{"compound": "orthorhombic BaSnS3", "space_group": "Pnma", "system": "at 300 K", "method": "r2SCAN+rVV10", "50% thermal conductivity accumulation frequency at 100 nm grain size [cm⁻¹]": 53, "90% thermal conductivity accumulation frequency at 100 nm grain size [cm⁻¹]": 120}
{"compound": "triclinic BaSr2Ge3O9", "space_group": "P-1", "system": "at 600 K", "method": "r2SCAN", "50% thermal conductivity accumulation frequency at 100 nm grain size [cm⁻¹]": 42, "90% thermal conductivity accumulation frequency at 100 nm grain size [cm⁻¹]": 295}
{"compound": "orthorhombic RbBi3S5", "space_group": "Pnma", "system": "at 300 K", "method": "r2SCAN+rVV10", "50% thermal conductivity accumulation frequency at 100 nm grain size [cm⁻¹]": 33, "90% thermal conductivity accumulation frequency at 100 nm grain size [cm⁻¹]": 145}
{"compound": "monoclinic Ac2(CN2)S2", "space_group": "C2/m", "system": "at 600 K", "method": "r2SCAN", "50% thermal conductivity accumulation frequency at 100 nm grain size [cm⁻¹]": 55, "90% thermal conductivity accumulation frequency at 100 nm grain size [cm⁻¹]": 113}
{"compound": "EuCdB5O10", "space_group": "P21/c", "system": "at 300 K", "method": "r2SCAN", "50% thermal conductivity accumulation frequency at 100 nm grain size [cm⁻¹]": 61, "90% thermal conductivity accumulation frequency at 100 nm grain size [cm⁻¹]": 300}
{"compound": "trigonal PdSnF6", "space_group": "P-31c", "system": "at 300 K", "method": "r2SCAN", "50% thermal conductivity accumulation frequency at 100 nm grain size [cm⁻¹]": 55, "90% thermal conductivity accumulation frequency at 100 nm grain size [cm⁻¹]": 140}
{"compound": "monoclinic Sr2BiScO6", "space_group": "P21/c", "system": "at 600 K", "method": "r2SCAN", "50% thermal conductivity accumulation frequency at 100 nm grain size [cm⁻¹]": 61, "90% thermal conductivity accumulation frequency at 100 nm grain size [cm⁻¹]": 248}
{"compound": "orthorhombic LaCuHf2N4", "space_group": "Cmcm", "system": "at 600 K", "method": "r2SCAN", "50% thermal conductivity accumulation frequency at 100 nm grain size [cm⁻¹]": 90, "90% thermal conductivity accumulation frequency at 100 nm grain size [cm⁻¹]": 300}